First-principles data

I2Se2U (space group P-1, No. 2)
functional: r2SCAN+rVV10 shifted to the HSE06 gap
refractive index n (λ → ∞): 2.34
optical permittivity ε_opt: 5.46
RI at 589 nm: 2.53
birefringence Δn at long wavelengths: 0.182
optical anisotropy Δn (589 nm): 0.253
direct absorption edge (α = 1 μm⁻¹): 2.25 eV

ordered In0.5Al0.5S (space group Cm, No. 8)
functional: TM
remark: doubtful: it includes the strain energy of another functional's geometry
formation energy from the elements: -0.79 eV atom⁻¹

AgScZn6 (space group Cmmm, No. 65), Cmmm-ordered
functional: r2SCAN
atomic volume: 15.8 Å3/atom

SrGa2B2O7 (space group Cmcm)
functional: r2SCAN
calculated density: 4.29 g/cm3
energy above the convex hull of competing phases: 5 meV/atom
cohesive energy (E_coh): 5.88 eV atom⁻¹

PtSe2(0001)/La2O2Se(01-11)
functional: r2SCAN+rVV10
shortest nearest-neighbour distance across the interface: 3.02 Å
interface dipole (ID): 0.561 eV

Pd3P2S8 (space group P-3m1), Cl on S's site, site 2d at 1/3 2/3 0.6
functional: DD-RSH-CAM
trap level E_t − E_v (+1/0): 2.19 eV
trap depth E_c − E_t (+1/0): 1.07 eV
trap level E_t − E_v (0/-1): 2.59 eV
trap depth E_c − E_t (0/-1): 0.66 eV

Mo2Si (space group P-62m, No. 189)
functional: PBEsol
calculated band gap: 0.00 eV

Be2F8LiNa3 (space group P2_1/c, No. 14)
functional: r2SCAN
effective electron mass in the b direction: 0.63 m₀
electron mass parallel to the c-axis: 0.63 m₀
electron effective mass perpendicular to the bc plane: 0.64 m₀

CuSSb (space group Pmn2_1, No. 31), Mössbauer signal from 121Sb nuclei
functional: r2SCAN
Sb isomer shift relative to InSb: -3.34 mm/s
Mössbauer quadrupole coupling of antimony: -8.48 mm/s
V_zz at the Sb nucleus: 19.3 ×10²¹ V/m²
η of the EFG at Sb: 0.40

NiO9S3 (space group Cc, No. 9)
functional: r2SCAN+U and HSE06
optical permittivity ε_opt: 2.54
ionic contribution to the dielectric constant: 2.62
refractive index (RI): 1.59
birefringence: 0.097
R (below E_g): 0.053
optical polarizability: 14.7 Å³ per formula unit

GaO8Sr4Ta (space group Cmmm, No. 65)
functional: r2SCAN
ratio of bulk to shear moduli (K/G): 1.84
longitudinal sound velocity: 6.09 km/s
transverse elastic wave velocity v_t: 3.42 km/s
mean sound speed: 3.80 km/s
θ_D: 470 K
minimum lattice contribution to the thermal conductivity: 1.2 W/m·K

Mo13V2 (space group P-1, No. 2)
functional: r2SCAN
number of electrons in occupied 3d states per V atom: 3.8
centroid of the occupied V 3d PDOS (E_F = 0): -1.95 eV
number of electrons in occupied 4d states per Mo atom: 5.2
centroid of the occupied Mo 4d PDOS (E_F = 0): -2.83 eV

Cu2SiS3(010) covered by Au(110)
functional: r2SCAN+rVV10 with HSE06 band edges
remark: this method failed a lab check: a barrier's change between two metals on one substrate
electron injection barrier: 1.55 eV
hole injection barrier: 0.960 eV

C30H22Co2N4O10 (space group P-1)
functional: r2SCAN+rVV10
ratio of bulk to shear moduli (K/G): 2.48
longitudinal sound velocity: 5.26 km/s
transverse elastic wave velocity v_t: 2.70 km/s
mean sound speed: 3.02 km/s
θ_D: 434 K
minimum lattice contribution to the thermal conductivity: 1.4 W/m·K

CuF4Zn (space group C2/c, No. 15)
functional: r2SCAN+U
V_zz at the Cu nucleus: -18.7 ×10²¹ V/m²
η of the EFG at Cu: 0.08
magnitude of e²qQ/h at the Cu site: 99.6 MHz
highest zero-field quadrupole resonance frequency of the Cu nuclei: 49.9 MHz
V_zz at the Zn nucleus: -3.37 ×10²¹ V/m²
η of the EFG at Zn: 0.56

Cd5ZnO6 (space group C2/m), (10-1) surface, ending in O over Cd5ZnO4, from the bulk band edges
functional: r2SCAN
surface EA: 4.72 eV